{"compound": "KAuCl3", "space_group": "P21/c", "method": "r²SCAN+rVV10", "energy of formation [eV per atom]": -1.24}
{"compound": "orthorhombic IrCuAl", "space_group": "No. 74", "method": "r²SCAN+rVV10", "remark": "doubtful: it includes the strain energy of another functional's geometry", "energy of formation [eV per atom]": -0.28}
{"compound": "orthorhombic TaRu5", "space_group": "No. 65", "method": "r2SCAN", "energy of formation [eV per atom]": -0.10}
{"compound": "Rb4NaLu3Ta2O12", "space_group": "P2221", "method": "r²SCANh", "energy of formation [eV per atom]": -2.94}